Simulation summary

Calculations on a-SiZnOx (Si:Zn = 77:23) with r2SCAN+rVV10 (remark: a learned potential made the glass; the cells have voids) yield a mean Born charge of O of -1.64 e, a mean Born charge of Si of 3.20 e and a mean Born charge of Zn of 1.91 e. Calculations on a neutral vacancy on the antimony sublattice (site 1 of 7) in indium gallium antimonide (In2Ga5Sb7) in R3m (42-atom cell, from the pure elements) with DFT (PBEsol) (remark: doubtful) yield an E_form of 2.70 eV. With r2SCAN+rVV10, we obtain for C8H8N18O8 in P-1 an average Bader volume per C atom of 5.6 Å³, an average Bader volume per H atom of 2.6 Å³, an average Bader volume per O atom of 16.0 Å³ and an average Bader volume per N atom of 12.1 Å³. Calculations on a bilayer with GaGeTe on top of SnS with r2SCAN+rVV10 yield an E_bind of 16.32 meV/Å^2 and a d_int of 3.58 Å. With r2SCAN with HSE06 band edges, we obtain for cobalt substituting for hafnium in polar orthorhombic HfO2 in Pca2_1 an unpaired-spin count for q = +2 of 1, an unpaired-spin count for q = +1 of 2, an unpaired-spin count for q = -1 of 4, an unpaired-spin count for q = -2 of 3 and an unpaired-spin count for q = -3 of 2. Calculations on lanthanum ruthenium zinc carbide (LaRu2Zn2C) in P4/mmm with DFT (r2SCAN) yield a formation enthalpy of -0.35 eV per atom. With r2SCAN+rVV10 shifted to the HSE06 gap, we obtain for Bi6SiTe10 in R-3m a theoretical absorption threshold measured from the band-gap energy of 0.13 eV, an E_onset (direct absorption, α = 10/μm) of 1.24 eV, a direct-transition absorption coefficient α(589 nm) of 98 per μm and a maximum theoretical PV efficiency for a 0.5-micrometer-thick absorber (direct absorption only) of 26.8 %. Calculations on lithium barium copper hydride (LiBa2CuH6) in Fm-3m with DFT (r2SCAN) yield an effective mass of electrons of 0.50 m0. Calculations on a neutral vacancy on the tellurium sublattice in a sheet of chromium palladium telluride (Cr2PdTe6) (36-atom cell) with HISS (remark: doubtful: this k-mesh is coarse for a metal) yield a vacuum work function of 5.68 eV. Calculations on a BaO(100) [Fm-3m]/BeTe(110) [F-43m] heterostructure with r2SCAN+rVV10 with HSE06 band edges yield a valence-band offset (BaO minus BeTe) of 1.05 eV and a conduction-band offset (BaO minus BeTe) of 1.89 eV. Calculations on platinum cobalt boride (PtCo3B2) in Fmm2 with PET-OMat-S (machine-learned potential) yield a G_Hill of 68.94 GPa, an E_Hill of 189.5 GPa, a VRH Poisson's ratio of 0.374, a longitudinal sound speed in the polycrystalline material of 5.518 km s⁻¹, a transverse acoustic velocity v_T in polycrystalline form of 2.474 km s⁻¹ and a Debye characteristic temperature from elastic data of 390.0 K. Calculations on RbPuSnCl6 in P312 with r2SCAN+rVV10 yield a saturation magnetization of 0.19 T. Calculations on Nb2CSb MAX phase with DFT (PBEsol) yield a formation enthalpy of -0.50 eV per atom. With r2SCAN+rVV10 shifted to the HSE06 gap, we obtain for bismuth mercury sulfide (Bi4HgS7) in Cm a theoretical absorption threshold measured from the band-gap energy of 0.54 eV, an E_onset (direct absorption, α = 10/μm) of 2.38 eV, a direct-transition absorption coefficient α(589 nm) of 1.9 per μm and a maximum theoretical PV efficiency for a 0.5-micrometer-thick absorber (direct absorption only) of 17.1 %. With DFT (r2SCAN), we obtain for In2SbSe in P4/mmm a mean atomic volume of 26.5 A^3/atom. With r2SCAN+rVV10 shifted to the HSE06 gap, we obtain for Cs2LiNp2S6 in C2/m a theoretical absorption threshold measured from the band-gap energy of 0.00 eV, a direct-transition absorption coefficient α(589 nm) of 6.5 per μm and a maximum theoretical PV efficiency for a 0.5-micrometer-thick absorber (direct absorption only) of 28.8 %. Calculations on nitrogen substituting for oxygen in zinc tungsten oxide (Zn2WO4) in C2/c (site 8f at 0.15 0.29 0.68) with r2SCAN with HSE06 band edges yield a (0/-) defect level above the top of the valence band of 0.02 eV. With DFT (r2SCAN), we obtain for CaNiAl3 intermetallic in I4mm a free-carrier plasma frequency of 5.83 eV, a r.m.s. Fermi speed of 7.20 ×10⁵ m/s, a bulk resistivity × electron mean free path of 10.7 ×10⁻¹⁶ Ω m², a ħω_p,min of 5.81 eV, a max. plasma freq. of 5.87 eV and a ρλ product along the best axis of 10.4 ×10⁻¹⁶ Ω m². Calculations on potassium cerium yttrium selenide (K4CeY3Se8) in R-3m with r2SCAN+rVV10 yield an EFG tensor eigenvalue V_zz for Y of 1.35 ×10²¹ V/m² and a η_Q(Y) of 0.33. Calculations on an interstitial hydrogen atom in orthorhombic CaTiO3 in Pnma with hybrid DFT (HSE06) (remark: By its imaginary polar vibration the perfect crystal would distort at 0 K, and these numbers are for the undistorted form) yield a (+/0) defect level above the top of the valence band of 3.92 eV and a (+/0) defect level below the bottom of the conduction band of 0.00 eV. With r2SCAN shifted to the HSE06 gap, we obtain for Rb3AgPu2O9 in P-3m1 a theoretical absorption threshold measured from the band-gap energy of 0.05 eV, an E_onset (direct absorption, α = 10/μm) of 2.48 eV, a direct-transition absorption coefficient α(589 nm) of 0.00 per μm and a maximum theoretical PV efficiency for a 0.5-micrometer-thick absorber (direct absorption only) of 16.1 %. Calculations on calcium gallium phosphide (Ca3GaP3) in Pnma with DFT (r2SCAN) yield a band-gap shift per unit pressure of -34.0 meV/GPa, a theoretical slope of E_g versus the natural logarithm of volume of 1.83 eV, a theoretical direct band gap deformation potential ∂E_g,dir/∂ln V of 1.83 eV and a bulk modulus B of 53.7 GPa. Calculations on the (30-1) face of Mn5PdPt4 intermetallic in C2/m with DFT (r2SCAN) yield a vacuum work function of 4.41 eV. With hybrid DFT (HSE06), we obtain for the O 1s core level of Sn3GeO8 in Immm a VBM-referenced binding energy (BE) of 527.09 eV. Calculations on conduction electrons in strontium oxide (SrO) in Pm-3m with r2SCAN + SOC yield a thermopower S with 1e+18 carriers/cm³ at 300 K of -511 uV/K, a thermopower S with 1e+19 carriers/cm³ at 300 K of -315 uV/K, a thermopower S with 1e+20 carriers/cm³ at 300 K of -135 uV/K and a thermopower S with 1e+21 carriers/cm³ at 300 K of -35 uV/K. Calculations on Y4CTe2Se in P2/m with DFT (r2SCAN) yield an elastic tensor component C44 of 61.4 GPa, an elastic tensor component C55 of 49.6 GPa, an elastic tensor component C66 of 54.6 GPa, an elastic tensor component C15 of -8.7 GPa, an elastic tensor component C25 of 16.7 GPa and an elastic tensor component C35 of -1.8 GPa. With DFT (r2SCAN), we obtain for the (100) face of iron scandium sulfide (FeSc2S4) in Fd-3m (half a plane of Fe termination above Sc2S4, from the bulk band edges) a surface ionization potential of 4.81 eV. With hybrid DFT (HSE06), we obtain for FePSe in P21/c (-1.5% uniaxial strain along [001]) a theoretical band gap of 1.20 eV. With HSE12, we obtain for strontium lead copper arsenide (SrPbCu2As2) in P-3m1 a softest optical mode frequency at q = 0 (negative if unstable) of 46.71 1/cm. With r2SCAN+rVV10, we obtain for AgS3Br in P-1 a formation enthalpy of -0.12 eV per atom. With DFT (r2SCAN), we obtain for SrCaAg intermetallic in I4mm an interband contribution to ε_2 at 3 eV of 2.7 and an interband contribution to ε_2 at 5 eV of 3.2. With r2SCAN+U, we obtain for sodium lithium cerium oxide (Na4LiCe3O8) in R-3m a d_NN(Ce–O) of 2.28 Å, a d_NN(Li–O) of 2.41 Å and a d_NN(Na–O) of 2.46 Å.